- N2PRb [I-42d]: HSE06 calculated minimum vertical gap between the valence and conduction bands 4.48 eV
- SeV [P6_3/mmc], in the unit cell of VP: PBEsol D(E) averaged from about 0.2 eV below to about 0.2 eV above EF 0.665 states/eV per atom, average Fermi velocity 4.016 10⁵ m/s, free-carrier plasma energy averaged over all directions 5.009 eV, in-plane Drude plasma frequency 4.516 eV, ħω_p,c 5.871 eV, bulk resistivity × MFP, directional mean 9.112 10⁻¹⁶ Ω m²
- PbSn4Te5 [I4/mmm], antimony incorporated on the tin sublattice (Sb_Sn) (site 2 of 2), dopant: Sb, 12.5%: SCAN (remark: doubtful) cell spin magnetic moment 0.258 μ_B, maximum site-projected spin moment 0.057 μ_B
- BaF4GeLa2 [R-3m]: r²SCAN+rVV10 average volume per atom 21.1 Å^3/atom